With r2SCAN meta-GGA, we obtain for tetragonal tantalum tetratelluride (P4/mcc, no. 124) (uniaxially strained by +0.8% along [001]) an energy relative to the unstrained cell of 0.601 meV/atom and a uniaxial stress, positive in tension of 0.788 GPa. Calculations on Li4CuNBrCl (Imm2) (+1% biaxial strain in the (010) plane) with PET-OMat-S+D3(BJ) (machine-learned potential) yield an energy relative to the unstrained cell of 1.340 meV/atom and a mean in-plane stress, positive in tension of 1.279 GPa. Calculations on SnS2 (Fd-3m) (-1.2% uniaxial strain along [001]) with DFT-LDA yield an energy relative to the unstrained cell of 0.545 meV/atom and a uniaxial stress, positive in tension of -0.644 GPa. With PET-OMat-S (machine-learned potential), we obtain for tetragonal Pd2 Pu1 Si2 (I4/mmm, no. 139) (under biaxial strain of +2.4% in the (110) plane) an energy relative to the unstrained cell of 12.65 meV/atom and a mean in-plane stress, positive in tension of 4.883 GPa. Calculations on monoclinic ordered Cd0.25Zn0.75Se0.5Te0.5 (Cm, no. 8) (under biaxial strain of +2.4% in the (001) plane) with DFT (PBEsol) yield an energy relative to the unstrained cell of 6.969 meV/atom and a mean in-plane stress, positive in tension of 1.722 GPa. Calculations on rhombohedral In1 O4 Sc1 Zn1 (R3m, no. 160) (under biaxial strain of +2% in the (0001) plane) with r2SCAN meta-GGA yield an energy relative to the unstrained cell of 9.557 meV/atom and a mean in-plane stress, positive in tension of 5.988 GPa. Calculations on alpha-quartz germania (P3_121, no. 152) (uniaxially strained by +1.5% along [1-100], zero transverse strain) with r2SCAN meta-GGA yield an energy relative to the unstrained cell of 0.230 meV/atom and a uniaxial stress, positive in tension of 0.879 GPa. With PET-MAD-S 1.6 (machine-learned potential), we obtain for tetragonal Ni2 Pt1 Ti1 (P4/mmm, no. 123) (+3% biaxial strain in (001), no Poisson relaxation) an energy relative to the unstrained cell of 32.32 meV/atom and a mean in-plane stress, positive in tension of 12.70 GPa. Calculations on monoclinic ordered PbCdS1.5Te0.5 (Cm, no. 8) (uniaxially strained by +1.6% along [010]) with PET-MAD-S 1.6 (machine-learned potential) (remark: doubtful: the cells may differ in a second way, such as a distortion that only some of them made, so their differences needn't come from the stated change) yield an energy relative to the unstrained cell of 0.003 meV/atom and a uniaxial stress, positive in tension of 0.069 GPa. Calculations on tetragonal Ba2 Ga1 Nb1 O6 (P4/mmm, no. 123) (uniaxially strained by -0.8% along [100]) with r2SCAN meta-GGA yield an energy relative to the unstrained cell of 0.685 meV/atom and a uniaxial stress, positive in tension of -2.076 GPa. Calculations on orthorhombic Pb3 S4 Sn1 (Amm2, no. 38) (under biaxial strain of +1.6% in the (001) plane) with DFT-LDA yield an energy relative to the unstrained cell of 5.747 meV/atom and a mean in-plane stress, positive in tension of 2.302 GPa. Calculations on Ca5VO6 (C2/m) (-2% uniaxial strain along [010]) with MACE-MPA-0 (machine-learned potential) (remark: not the ground state) yield an energy relative to the unstrained cell of 3.086 meV/atom and a uniaxial stress, positive in tension of -3.677 GPa. With DFT (PBEsol), we obtain for GaAlSe2 (I4/mcm) (+0.5% biaxial strain in the (001) plane) an energy relative to the unstrained cell of 0.175 meV/atom and a mean in-plane stress, positive in tension of 0.336 GPa. With SOGGA11, we obtain for rhombohedral ordered AlP0.25As0.25Sb0.5 (R3m, no. 160) (shear strain of +3.6% between the [1-100] and [11-20] directions) an energy relative to the unstrained cell of 2.816 meV/atom and a shear stress of 0.917 GPa. Calculations on L10 AuCu (uniaxially strained by -2.4% along [001]) with optB88-vdW (remark: doubtful: the k-mesh, or the interpolation on it, may be too coarse) yield an energy relative to the unstrained cell of 2.034 meV/atom and a uniaxial stress, positive in tension of -0.647 GPa. Calculations on cubic ordered Mg0.75Hg0.25S (P-43m, no. 215) (uniaxially strained by -2.25% along [001], zero transverse strain) with DFT (PBEsol) yield an energy relative to the unstrained cell of 2.628 meV/atom and a uniaxial stress, positive in tension of -1.615 GPa.